Zr2Nb2CN [P2/m], using the Zr2Mo2CN cell parameters by r²SCAN+D3(BJ) => DOS near E_F (about ±0.2 eV) 0.514 states/eV per atom
Co2Si(P2O7)2 [C2/c] by r²SCAN+U => one-dimensional rms displacement of Co atoms at 0 K 0.043 angstrom, one-dimensional rms displacement of Si atoms at 0 K 0.040 angstrom, one-dimensional rms displacement of P atoms at 0 K 0.041 angstrom, one-dimensional rms displacement of O atoms at 0 K 0.059 angstrom
AgHg2AlSe4 [I-42m] by r²SCAN + SOC (remark: The undoped crystal's own electrons and holes change the coefficient by 10 μV/K or more up to 10¹⁹ per cm³ at 600 K and up to 10²⁰ at 900 K, and the second set's often at heavier doping and lower temperature too. Those values, of which some even have their sign reversed, hang on the gap, and on giving electrons and holes the same relaxation time. r2SCAN usually makes a gap too narrow. HSE06 gives these bands a gap of 0.93 eV) => relaxation-time-normalized electrical conductivity of the undoped crystal at 300 K 0.00080 ×10¹⁸ per Ω m s, relaxation-time-normalized electrical conductivity of the undoped crystal at 600 K 0.12 ×10¹⁸ per Ω m s, relaxation-time-normalized electrical conductivity of the undoped crystal at 900 K 0.76 ×10¹⁸ per Ω m s
I-42d CuInTe2(103) on P63/mmc WS2(0001) by r²SCAN+rVV10 => W_sep 0.229 J m⁻², shortest film–substrate distance 2.26 angstrom, dipole potential step across the interface 0.249 eV
RbNa2ScBr6 [R3] by r²SCAN+rVV10 => density of states effective mass for electrons 16 mₑ, effective density of states for electrons at T = 300 K 1.7e+21 cm^-3, energy difference between the first and second conduction bands 0.01 eV, effective hole mass 10 mₑ, hole DOS mass m_dh 19 mₑ, N_v at 300 K 2.1e+21 cm^-3
Hf4C2AsTe [P-6m2] by DFT (r2SCAN) => stiffness matrix element C11 289 GPa, stiffness matrix element C12 84.6 GPa, stiffness matrix element C13 106 GPa, stiffness matrix element C33 322 GPa, stiffness matrix element C44 136 GPa
ordered CuIn0.5Al0.5S2 [I-42m] by r²SCAN + SOC (remark: The undoped crystal's own electrons and holes change the coefficient by 10 μV/K or more up to 10¹⁸ per cm³ at 900 K, and the second set's often at heavier doping and lower temperature too. Those values hang on the gap, and on giving electrons and holes the same relaxation time. r2SCAN usually makes a gap too narrow. HSE06 gives these bands a gap of 1.75 eV) => S (undoped, 600 K) -505 μV K⁻¹, S (undoped, 900 K) -340 μV K⁻¹
IGZO [P2/m], nearest-neighbor Sn(In)–Mg(Zn) pair, ordered alloy by hybrid DFT (HSE06) => net spin moment at charge +1 0 μB
α-silver gallium oxide, Ge(O), 1 of 14 replaced by DFT (r2SCAN) => ΔE_sub 7.05 eV
ordered Hf1.5Zr1.5Al [R32] by DFT (r2SCAN) => bulk modulus 106 GPa
Y3Co [Pnma] by DFT (r2SCAN) => maximum sphere-projected spin moment 0.99 μB, min E(other magnetic orders) − min E(altermagnetic orders) -4.1 meV per magnetic atom
Bi2(CO3)F4 [Ama2] by rev-vdW-DF2 => mean atomic volume 13.2 Å^3/atom
Nb2O2F3 [C2/c], (001) facet, thickness t = 13.4 Å by DFT (r2SCAN) => theoretical band gap E_g 0.00 eV
Y2NiIrZn [Imm2] by DFT (r2SCAN) => stiffness matrix element C44 20.4 GPa, stiffness matrix element C55 53.6 GPa, stiffness matrix element C66 28.7 GPa
Mg7ZnGe4 [P-43m] by DFT (r2SCAN) => softest optical mode frequency at q = 0 (negative if unstable) 95.02 cm^-1
Ag2HgBr2I2 [P1] by DFT (r2SCAN) => directionally averaged hole effective mass (harmonic mean) 0.635 mₑ